Computed values

According to r²SCAN, MgS2O7 (P-1) has a unit-cell volume of 268.4 Å³, a number of atoms in the cell of 20 and a volume per atom of 13.42 Å³.

According to r²SCAN+rVV10, orthorhombic Cs4Br3Cl (Cmmm) has a volume of the unit cell (16 atoms) of 730.9 Å³.

According to r²SCAN+rVV10, hexagonal CsSc3Te4 (P63/mmc) has a unit cell volume of 479.0 Å³ and a number of atoms in the cell of 16.

At the r²SCAN+SOC level, orthorhombic W2IrCu (Fmmm) shows a cell volume of 230.0 Å³ and a number of formula units Z of 4.

According to rev-vdW-DF2, hexagonal AlBAs2 (P-6m2) has a unit cell volume (4 atoms) of 95.31 Å³.

According to r²SCAN, Pb2SnS2Te (I4/mmm) has a cell volume of 342.6 Å³, a number of formula units Z of 2 and a volume per atom of 28.55 Å³.

At the r²SCAN level, trigonal Y2O2S shows a volume of the conventional unit cell of 82.20 Å³ and a number of atoms in the cell of 5.

At the PBEsol level, Pb5C4Ge (R3m) shows a volume of the conventional unit cell (hexagonal axes, 30 atoms) of 619.8 Å³ and a volume per atom of 20.66 Å³.

According to PBE, orthorhombic CeNiC2 (Amm2) has a volume of the conventional unit cell of 104.6 Å³ and a number of atoms in the cell of 8.

At the PBE0 level, cubic Ba2NiPoO6 (Fm-3m) shows a volume of the unit cell (Z = 4) of 560.4 Å³.

According to r²SCAN, C-type GaP3O9 (Cc) has a volume of the conventional unit cell of 1844 Å³, a number of atoms in the cell of 156 and a volume per atom of 11.82 Å³.

At the r²SCAN level, La12CoNi23Rh36 (P-6m2) shows a conventional cell volume of 1153 Å³ and a number of formula units Z of 1.